We ran r²SCAN+rVV10 on K2Ac2US6 in C2/m and found that its heat of formation is -2.04 eV atom⁻¹.

When BiTl2P2S7 in No. 15 is calculated with r²SCAN, the heat of formation is -0.47 eV atom⁻¹.

When ZnTi4Ge7 in No. 119 is calculated with HSE, the heat of formation is -0.43 eV atom⁻¹.

We ran r²SCAN on AlGaAg2Ca in No. 44 and found that its heat of formation is -0.27 eV atom⁻¹.

We ran optB86b-vdW on Pd2CaGeSi in No. 129 (remark: doubtful: it includes the strain energy of another functional's geometry) and found that its heat of formation is -0.74 eV atom⁻¹.

When CuMgCa in No. 107 is calculated with LDA, the heat of formation is -0.05 eV atom⁻¹.

When SnZn2Te4 in No. 82 is calculated with WC, the heat of formation is -0.25 eV atom⁻¹.

We ran r²SCAN on Sc2AuGe in P21/m and found that its heat of formation is -0.86 eV atom⁻¹.

We ran LDA on Al3PtIr2 in No. 123 and found that its heat of formation is -0.98 eV atom⁻¹.

We ran r²SCAN+U on CoSrF4 in No. 140 and found that its heat of formation is -3.24 eV atom⁻¹.

When face-centered cubic Pr is calculated with r²SCAN, the heat of formation is 0.01 eV atom⁻¹.

We ran r²SCAN+rVV10 on Ti3As4 in No. 220 and found that its heat of formation is -0.72 eV atom⁻¹.